Calculated properties

- (HF)(ClF) [Cmc2_1, no. 36]: BSE on r2SCAN energy of the first Cl K-edge peak below the conduction band minimum (BSE) 7.5 eV